When V6CrGe (No. 147) is calculated with DFT (r2SCAN), the calculated band gap is 0.00 eV. We ran the study of doping limits (r2SCAN, against HSE06's band edges) on Ca2ZnGaAsO3 (No. 129) and found that its n-type doping limit below the conduction-band bottom is 0.70 eV. We ran hybrid DFT (HSE06) on AgTeSe2 (Pmn21) and found that its calculated band gap with spin-orbit coupling is 0.00 eV. When Al2NP (No. 156) (+1.6% biaxial strain in (11-20), no Poisson relaxation) is calculated with GAM, the lowest optical phonon at the zone centre (negative if imaginary) is 162.5 cm⁻¹. When Ti15CrC13 (No. 160) is calculated with DFT (PBEsol), the formation energy is -0.83 eV per atom. We ran r2SCAN+rVV10 on Rb2Cr2Se2S (No. 12) and found that its density is 4.17 g/cm³ and its cohesive energy is 3.46 eV/atom. When F vacancy in YSnF7 (P21/c) (site 4e at 0.48 0.23 0.36) is calculated with DD-RSH-CAM, the transition level above valence band (+1/0) is 8.21 eV, the transition level below conduction band (+1/0) is 3.79 eV, the transition level above valence band (0/-1) is 8.54 eV and the transition level below conduction band (0/-1) is 3.46 eV. When Mg4Pt7Ge6 (No. 229) is calculated with DFT (r2SCAN), the permittivity at 633 nm (ε1) is 3.1 and the permittivity at 633 nm (ε2) is 25. When AlAs (No. 136) is calculated with DD-r2SCANH with spin-orbit coupling, the excess of the least direct gap over the band gap by DD-r2SCANH is 0.16 eV. We ran PET-OMat-S (machine-learned potential) on Rb2CdGeSe4 (No. 121) and found that its bulk modulus is 18 GPa. We ran HSE06 + spin-orbit coupling on holes in the valence band of Ca3GaAs3 (No. 62) and found that its highest power factor over relaxation time (with a coefficient of at least 100 microvolt per K, 300 K) is 2.9 ×10¹⁰ W/(m K² s). We ran r2SCAN+rVV10 with HSE06 band edges on the O self-interstitial (O_i) in Sr4As2O (No. 139) (remark: further charges may be stable) and found that its transition level above valence band (0/-2) is 0.76 eV and its transition level below conduction band (0/-2) is 1.07 eV. We ran hybrid DFT (HSE06) on Rb2KNa3F6 (No. 5) and found that its calculated band gap is 7.43 eV. We ran BEEF-vdW on MgSc2CSb (No. 123) and found that its formation energy is -0.61 eV per atom. When Ba5Ru2O10 (No. 20) is calculated with DFT (r2SCAN), the bulk modulus is 85 GPa. We ran DFT (r2SCAN) on ZrPd2Zn (No. 59) and found that its volume is 16.1 Å³ per atom.